crystal  symmetry  system  theory  remark  result
K4(H2P2O7)2·H2O  C2/c  O vacancy, site 4e at 0 0.5 0.25  HSE06  further charges may be stable  (2+/0) thermodynamic transition level above the valence band edge 2.69 eV; (2+/0) thermodynamic transition level below the conduction band edge 4.42 eV
Bi2Se2S  Pnma  Pb on Bi's site, site 4c at 0.01 0.25 0.17  HSE06  -  (3+/1+) thermodynamic transition level above the valence band edge 0.25 eV; (3+/1+) thermodynamic transition level below the conduction band edge 1.28 eV; (1+/1-) thermodynamic transition level above the valence band edge 0.42 eV; (1+/1-) thermodynamic transition level below the conduction band edge 1.12 eV
Ag2HgS2SnTe2  C2  La_Hg center  DD-RSH-CAM  -  (1+/0) thermodynamic transition level above the valence band edge 0.78 eV; (1+/0) thermodynamic transition level below the conduction band edge 0.00 eV
B8 BaO  -  S_O center  DD-RSH-CAM  -  (2+/0) thermodynamic transition level above the valence band edge 1.65 eV; (2+/0) thermodynamic transition level below the conduction band edge 3.29 eV
HgCd3Cl8  R-3m  interstitial Hg  DD-RSH-CAM  further charges may be stable  (2+/1+) thermodynamic transition level above the valence band edge 3.49 eV; (2+/1+) thermodynamic transition level below the conduction band edge 1.93 eV; (1+/0) thermodynamic transition level above the valence band edge 3.62 eV; (1+/0) thermodynamic transition level below the conduction band edge 1.80 eV
ZnTaO3F  P-1  O vacancy, site 2i at 0.24 0.31 0.5  DD-RSH-CAM  further charges may be stable  (2+/1+) thermodynamic transition level above the valence band edge 5.51 eV; (2+/1+) thermodynamic transition level below the conduction band edge 2.41 eV; (1+/0) thermodynamic transition level above the valence band edge 5.62 eV; (1+/0) thermodynamic transition level below the conduction band edge 2.30 eV; (0/1-) thermodynamic transition level above the valence band edge 5.94 eV; (0/1-) thermodynamic transition level below the conduction band edge 1.97 eV
BCuSe2  Pna2_1  Cu_i center  DD-RSH-CAM  -  (1+/0) thermodynamic transition level above the valence band edge 2.13 eV; (1+/0) thermodynamic transition level below the conduction band edge 0.74 eV
Al2Ca3O6  I4/mmm  Al_Ca center, Wyckoff site 2a, x = 0, y = 0, z = 0  HSE06  -  (1+/0) thermodynamic transition level above the valence band edge 3.77 eV; (1+/0) thermodynamic transition level below the conduction band edge 0.44 eV
4H-SiC  P63mc  Mg on Si's site next to P on C's site  r²SCAN  -  (2+/1+) thermodynamic transition level above the valence band edge -0.23 eV; (1+/0) thermodynamic transition level above the valence band edge 0.16 eV; (0/1-) thermodynamic transition level above the valence band edge 0.58 eV
AsBe2Ge2P3  C2  V_Be center  r2SCAN with HSE06 band edges  -  (2+/1+) thermodynamic transition level above the valence band edge 0.23 eV; (2+/1+) thermodynamic transition level below the conduction band edge 1.25 eV; (1+/0) thermodynamic transition level above the valence band edge 0.44 eV; (1+/0) thermodynamic transition level below the conduction band edge 1.04 eV; (0/1-) thermodynamic transition level above the valence band edge 0.63 eV; (0/1-) thermodynamic transition level below the conduction band edge 0.85 eV
Al2B2F2O6Sn  I4_1/amd  Cl_O center, Wyckoff position 32i (0.1, 0.13, 0.72)  r2SCAN with HSE06 band edges  -  (1+/0) thermodynamic transition level above the valence band edge 3.65 eV; (1+/0) thermodynamic transition level below the conduction band edge 1.68 eV; (0/1-) thermodynamic transition level above the valence band edge 3.69 eV; (0/1-) thermodynamic transition level below the conduction band edge 1.64 eV
K2AlF5·H2O  Cmcm  V_F center, 8e Wyckoff site, (x, y, z) = (0.2, 0, 0)  r2SCAN with HSE06 band edges  -  (1+/0) thermodynamic transition level above the valence band edge 6.36 eV; (1+/0) thermodynamic transition level below the conduction band edge 1.99 eV; (0/1-) thermodynamic transition level above the valence band edge 7.46 eV; (0/1-) thermodynamic transition level below the conduction band edge 0.89 eV
Y2MoO3(SeO3)3  P-1  C on O's site, site 2i at 0.08 0.6 0.38  HSE06  -  (4+/2+) thermodynamic transition level above the valence band edge 1.86 eV; (4+/2+) thermodynamic transition level below the conduction band edge 2.32 eV; (2+/1+) thermodynamic transition level above the valence band edge 2.45 eV; (2+/1+) thermodynamic transition level below the conduction band edge 1.73 eV
amorphous Ga40O60  -  S_Ga center, site-averaged  HSE06  this method failed its lab check; a learned potential made the glass  (2+/1+) thermodynamic transition level above the valence band edge 1.15 eV; (2+/1+) thermodynamic transition level below the conduction band edge 2.60 eV; (3+/1+) thermodynamic transition level above the valence band edge 2.45 eV; (3+/1+) thermodynamic transition level below the conduction band edge 1.30 eV
BeMgS2  I-42d  Tm_Mg center  r2SCAN with HSE06 band edges  further charges may be stable; 4f levels left out  (1+/0) thermodynamic transition level above the valence band edge 3.63 eV; (1+/0) thermodynamic transition level below the conduction band edge 0.55 eV
wurtzite-stannite Cu2ZnGeS4  Pmn21  Sb on Ge's site  r2SCAN with HSE06 band edges  -  (1+/0) thermodynamic transition level above the valence band edge 0.71 eV; (1+/0) thermodynamic transition level below the conduction band edge 1.07 eV; (0/1-) thermodynamic transition level above the valence band edge 1.14 eV; (0/1-) thermodynamic transition level below the conduction band edge 0.63 eV